Calculated properties

At the r2SCAN shifted to the HSE06 gap level, orthorhombic AcBO<sub>3</sub> (Pnma, No. 62) shows a refractive index at 589 nm (along a) of 1.78, a refractive index at 589 nm (along b) of 1.84 and a refractive index at 589 nm (along c) of 1.84. At the HISS+SOC level, tetragonal Ba<sub>2</sub>Lu<sub>2</sub>O<sub>5</sub> (P4/mmm, No. 123) shows a lowest optical phonon at the zone centre (negative if imaginary) of -35.71 cm⁻¹. At the r2SCAN+rVV10 level, Ba8RhPd2 (C2/m) shows a field gradient's asymmetry (Rh) of 0.80 and a field gradient's asymmetry (Pd) of 0.16. At the r2SCAN+U level, LiMgCrF6 (P-31c) shows a field gradient Vzz (F) of 8.74 ×10²¹ V/m² and a field gradient's asymmetry (F) of 0.58. According to evGW0, monoclinic Ca<sub>2</sub>(O<sub>2</sub>)F<sub>2</sub> (C2/m, No. 12) has a computed band gap of 8.0 eV. According to DFT-r2SCAN, tetragonal NbMn<sub>4</sub>Si<sub>2</sub> (P4<sub>2</sub>/mnm, No. 136) has a computed band gap of 0.0 eV. According to DFT-PBEsol, tetragonal Ti<sub>4</sub>Al<sub>3</sub>Ag (I4/mmm, No. 139) has a formation energy of -0.3 eV/atom. According to DFT-r2SCAN, orthorhombic Dy<sub>2</sub>ReC<sub>2</sub> (Pnma, No. 62) has a mean Bader basin volume (Dy) of 15.9 Å³, a mean Bader basin volume (Re) of 22.0 Å³ and a mean Bader basin volume (C) of 14.2 Å³. At the DFT-r2SCAN level, Zr2TiV (Fm-3m) shows a nearest neighbours (Zr–Ti) of 2.97 Å and a nearest neighbours (Zr–V) of 2.97 Å. According to DFT-r2SCAN, trigonal Ge<sub>2</sub>MgS<sub>2</sub>Te (P3m1, No. 156) has a mean electron effective mass of 0.33 m_e. According to r2SCAN+rVV10, GeS4 (P21) has a density of 2.72 g/cm³, an energy above competing phases of 31 meV/atom and a cohesive energy of 3.48 eV/atom. At the DFT-r2SCAN level, the (010) surface of Ca3Co4Ga2 (C2/m) (4.1 Å film) shows a computed band gap of 0.0 eV.